Calculations on La4Ti3O12 (space group R-3) with GW (G₀W₀@r2SCAN) yield a renormalisation factor Z at the valence-band maximum of 0.75 and a quasiparticle weight at the conduction band minimum of 0.76.
Calculations on stannite ZnCu2SiTe4 (space group I-42m) with GW (G₀W₀@r2SCAN) yield a renormalisation factor Z at the valence-band maximum of 0.73 and a quasiparticle weight at the conduction band minimum of 0.76.
Calculations on ScRhTe (space group F-43m) with GW (G₀W₀@r2SCAN) yield a renormalisation factor Z at the valence-band maximum of 0.75 and a quasiparticle weight at the conduction band minimum of 0.79.
With GW (G₀W₀@HSE06), we obtain for SnMgCu2Te4 (space group I-4) a renormalisation factor Z at the valence-band maximum of 0.75 and a quasiparticle weight at the conduction band minimum of 0.77.